Simulation summary

## Ag4 Mg3 O8 Te1 in No. 166
HSE results
calculated band gap: 1.69 eV

## copper aluminum disulfide in No. 31
GGA-PBEsol results
calculated band gap: 0.36 eV
experiment: CuAlS2 (chalcopyrite, I-42d): band gap 3.49 eV (300 K, direct, electroreflectance)

## Lu2 N1 in No. 164, at the lattice parameters of Y2N
optB88-vdW results
calculated band gap: 0.00 eV

## La1 Zn4 in No. 139
HSE results
calculated band gap: 0.00 eV

## ordered Ti2Ga0.5Al0.5N in No. 187
r²SCAN results
calculated band gap: 0.00 eV

## BiFeO3 in P4mm, +2.4% uniaxial strain along [110], other dimensions held
B3PW91 results
remark: doubtful: the step to a band edge, which was taken from another method's bands, may not hold here
calculated band gap: 3.37 eV

## K2BiInBr6 in R3
r²SCAN+rVV10 results
calculated band gap: 1.89 eV

## Ag1 Cd1 La1 Sb2 in No. 156
HSEsol results
calculated band gap: 0.48 eV

## Bi2CuMnS5 in Cmc21
HSE results
calculated band gap: 0.06 eV

## Fe3Ga2Si2 in I4/mmm
r²SCAN results
calculated band gap: 0.00 eV

## Al1 Se3 Y1 in No. 40
HSE results
calculated band gap: 2.72 eV

## B1 Bi1 F4 Zn2 in No. 82
HSE results
calculated band gap: 2.01 eV